{"formula": "columbite-type MgV2O6", "sg": "Pbcn", "case": "electrons", "xc": "r²SCAN with spin–orbit coupling", "remark": "The electrons are so heavy that they may hop rather than move in bands, which the calculation assumes", "Seebeck coefficient S at T = 300 K and doping concentration 1e+18 cm⁻³ [μV/K]": -729, "Seebeck coefficient S at T = 300 K and doping concentration 1e+19 cm⁻³ [μV/K]": -531, "Seebeck coefficient S at T = 300 K and doping concentration 1e+20 cm⁻³ [μV/K]": -335, "Seebeck coefficient S at T = 300 K and doping concentration 1e+21 cm⁻³ [μV/K]": -158}
{"formula": "brannerite CdV₂O₆", "case": "positive charge carriers (holes)", "xc": "r²SCAN with spin–orbit coupling", "Seebeck coefficient S at T = 300 K and doping concentration 1e+18 cm⁻³ [μV/K]": 614, "Seebeck coefficient S at T = 300 K and doping concentration 1e+19 cm⁻³ [μV/K]": 416, "Seebeck coefficient S at T = 300 K and doping concentration 1e+20 cm⁻³ [μV/K]": 227, "Seebeck coefficient S at T = 300 K and doping concentration 1e+21 cm⁻³ [μV/K]": 93}